Computed values

compound & symmetry & system & method & remark & result \\
\hline
tetragonal Zn₄CuNi₂ & I4/mmm & - & r2SCAN+rVV10 & - & density of states N(E) averaged over approximately E_F ± 0.2 eV 0.313 states/eV per atom \\
tetragonal Au₂Ni₄MnMgN₂ & I4/mmm & -2% equibiaxial strain in (100) & DFT (LDA) & not the ground state & density of states N(E) averaged over approximately E_F ± 0.2 eV 0.536 states/eV per atom; spin polarization near E_F -2.04 %; largest local magnetic moment (spin contribution) 2.936 μ_B \\
cubic Ir₃Fe & Pm-3m & in the UIr₃ lattice & HISS & - & density of states N(E) averaged over approximately E_F ± 0.2 eV 0.628 states/eV per atom; spin polarization near E_F -41.40 %; largest local magnetic moment (spin contribution) 3.859 μ_B \\
rhombohedral AlSrB₂O₆ & R-3 & - & DFT-HSE06 & - & density of states N(E) averaged over approximately E_F ± 0.2 eV 0.426 states/eV per atom \\
rhombohedral Li₂Cu₂Pd & R-3m & in the PdCu₂Zn₂ lattice & GAM & - & density of states N(E) averaged over approximately E_F ± 0.2 eV 0.275 states/eV per atom \\
ScY2P & R-3m & - & DFT (LDA) & - & density of states N(E) averaged over approximately E_F ± 0.2 eV 1.615 states/eV per atom; mean carrier speed at the Fermi energy 1.627 10⁵ m/s \\
tetragonal ZnCoRhTa & I-4m2 & at 5 gigapascals & DFT-HSE06 & - & density of states N(E) averaged over approximately E_F ± 0.2 eV 0.246 states/eV per atom; mean carrier speed at the Fermi energy 7.161 10⁵ m/s \\
B20 PtAl & P213 & +1% uniaxial strain along [110] & r2SCAN+SOC & - & density of states N(E) averaged over approximately E_F ± 0.2 eV 0.191 states/eV per atom; strain energy per atom 0.958 meV per atom; σ_uniaxial (tensile > 0) 2.085 GPa \\
TiMo & I4/mmm & - & DFT-r2SCAN & - & density of states N(E) averaged over approximately E_F ± 0.2 eV 1.272 states/eV per atom \\
tetragonal Al₃Rh₂W & P4/mmm & - & optPBE-vdW & - & density of states N(E) averaged over approximately E_F ± 0.2 eV 0.651 states/eV per atom \\
YbZn2P2 & P-3m1 & - & DFT-PBEsol & doubtful: the average over energy may be far from the value at the Fermi level itself, and can even change the other way & density of states N(E) averaged over approximately E_F ± 0.2 eV 1.096 states/eV per atom \\
tetragonal NiRuZrHf & P4mm & - & DFT-r2SCAN & - & density of states N(E) averaged over approximately E_F ± 0.2 eV 0.714 states/eV per atom; mean carrier speed at the Fermi energy 3.995 10⁵ m/s \\
tetragonal Cd₃La₂Ca & P4/mmm & in the CaLa₂Zn₃ lattice & DFT-r2SCAN & - & density of states N(E) averaged over approximately E_F ± 0.2 eV 0.869 states/eV per atom \\
rhombohedral MnCu₂Pt₂ & R-3m & - & DFT-r2SCAN & not the ground state & density of states N(E) averaged over approximately E_F ± 0.2 eV 0.562 states/eV per atom; spin polarization near E_F -25.62 %; polycrystalline shear modulus in the Voigt-Reuss-Hill approximation 69.45 GPa; Young's modulus (Voigt–Reuss–Hill average) 185.0 GPa; stiffness matrix element C11 308.6 GPa; stiffness matrix element C12 134.6 GPa \\
rhombohedral Ni₂Co₃Ru₂(11-20) surface & R3m & thickness t = 5.1 Å & DFT-PBEsol & - & density of states N(E) averaged over approximately E_F ± 0.2 eV 1.584 states/eV per atom; spin polarization near E_F -28.23 %; largest local magnetic moment (spin contribution) 1.777 μ_B \\
trigonal Cu₃NiSr₂Si₂(11-20) surface & P3m1 & thickness t = 10.2 Å & DFT-PBEsol & - & density of states N(E) averaged over approximately E_F ± 0.2 eV 0.510 states/eV per atom \\
hexagonal SnTe & P6₃/mmc & - & DFT-HSE06 & - & density of states N(E) averaged over approximately E_F ± 0.2 eV 0.126 states/eV per atom \\
Mg2GaAl2 & P2/m & (001) surface, 6.9 Å film & MS-B86bl & - & density of states N(E) averaged over approximately E_F ± 0.2 eV 0.383 states/eV per atom \\
hexagonal CuRh₃ & P-6m2 & - & HSE12 & - & density of states N(E) averaged over approximately E_F ± 0.2 eV 0.701 states/eV per atom; mean carrier speed at the Fermi energy 5.544 10⁵ m/s \\
VRuCoGa & P4mm & - & DFT (LDA) & - & density of states N(E) averaged over approximately E_F ± 0.2 eV 1.113 states/eV per atom; mean carrier speed at the Fermi energy 1.768 10⁵ m/s; largest local magnetic moment (spin contribution) 0.000 μ_B \\
orthorhombic Al₂Ti & Cmmm & - & DFT (LDA) & - & density of states N(E) averaged over approximately E_F ± 0.2 eV 0.449 states/eV per atom \\
orthorhombic Co₂NbZr₂ & Immm & (001) in-plane biaxial strain of +3.6%, no out-of-plane cell relaxation & DFT-PBEsol & - & density of states N(E) averaged over approximately E_F ± 0.2 eV 0.938 states/eV per atom; strain energy per atom 48.90 meV per atom; half-trace of the in-plane stress tensor (compression negative) 12.21 GPa \\
tetragonal MgZnSiAl₂ & I4mm & uniaxial strain ∥ [110]: +3% & DFT-PBEsol & - & density of states N(E) averaged over approximately E_F ± 0.2 eV 0.333 states/eV per atom; strain energy per atom 3.306 meV per atom; σ_uniaxial (tensile > 0) 2.085 GPa \\
trigonal Ga₂Ni₂MgLa & P-3m1 & at 9 gigapascals & DFT-PBEsol & - & density of states N(E) averaged over approximately E_F ± 0.2 eV 0.574 states/eV per atom \\